Calculated properties

- Cu2Ga2TeS3 (C2), V_S^×: r2SCAN+rVV10 change of the net moment by a vacancy 0.00 μB
- rock salt CsF (Fm-3m), +0.8% uniaxial strain along [001]: r2SCAN mean electron effective mass 0.42 m_e
- LaMg3Ag2 (P6/mmm): r2SCAN reflectance (450 nm) 55 %, reflectance (550 nm) 62 %, reflectance (633 nm) 72 %, reflectance (650 nm) 71 %
- Fe2MnAl (Immm): r2SCAN states at the Fermi level 0.59 per eV per atom
- Tm2Ru2O7 (Fd-3m): r2SCAN mean electron effective mass 1.30 m_e
- Rb3Pm2DyTe6 (C2/m): r2SCAN+rVV10 shifted to the HSE06 gap refractive index at long wavelengths 2.48, electronic permittivity 6.15, refractive index at 589 nm 2.79, birefringence at long wavelengths 0.165, birefringence at 589 nm 0.306, onset of direct absorption at 1 per μm 2.74 eV
- Ca2AgAu3Al4 (P-4m2): r2SCAN electrons per atom (filled shells, Ag 4d) 9.8, band centre from the Fermi level (filled shells, Ag 4d) -5.60 eV, electrons per atom (filled shells, Au 5d) 9.6, band centre from the Fermi level (filled shells, Au 5d) -5.52 eV, electrons per atom (filled shells, Al 3p) 2.6, band centre from the Fermi level (filled shells, Al 3p) -3.04 eV
- BaLaMg4 (F-43m): r2SCAN volume 31 Å³/atom